Simulation summary

CaAgZnGe2 [I-4m2]; r2SCAN; wavelength of the dip in reflectivity 600 nm; reflectance at the dip minimum 43 %
Y3RhIn3Ge2 [P-62m]; r2SCAN; wavelength of the dip in reflectivity 410 nm; reflectance at the dip minimum 47 %
NaAuTe [P63/mmc]; r2SCAN+rVV10; wavelength of the dip in reflectivity 720 nm; reflectance at the dip minimum 27 %
Y4PTeSe2 [P2/m]; r2SCAN+rVV10; wavelength of the dip in reflectivity 530 nm; reflectance at the dip minimum 16 %
BaZn12 [I4/mmm]; r2SCAN; wavelength of the dip in reflectivity 700 nm; reflectance at the dip minimum 72 %
Sc3Rh2IrSn3 [P-62m]; r2SCAN; wavelength of the dip in reflectivity 440 nm; reflectance at the dip minimum 45 %
ordered SnTe0.5Se0.5 [R3m]; r2SCAN+rVV10; wavelength of the dip in reflectivity 500 nm; reflectance at the dip minimum 47 %
Tb3Rh3Ga8 [Immm]; r2SCAN; wavelength of the dip in reflectivity 480 nm; reflectance at the dip minimum 49 %
YRuPd2B [P4/mmm]; r2SCAN; wavelength of the dip in reflectivity 650 nm; reflectance at the dip minimum 51 %
Ti4C3S [P63/mmc]; r2SCAN; wavelength of the dip in reflectivity 500 nm; reflectance at the dip minimum 41 %
TaTe2 [Pnma]; r2SCAN+rVV10; wavelength of the dip in reflectivity 520 nm; reflectance at the dip minimum 32 %
Ni4Zn3In [R-3m]; r2SCAN; wavelength of the dip in reflectivity 410 nm; reflectance at the dip minimum 24 %